First-principles data

| Formula | Symmetry | Functional | Volume of the unit cell [Å³] | Number of formula units Z | Volume per atom [Å³] |
|---|---|---|---|---|---|
| cubic germanium monosulfide | Fm-3m | LDA | 148.0 | 4 | 18.50 |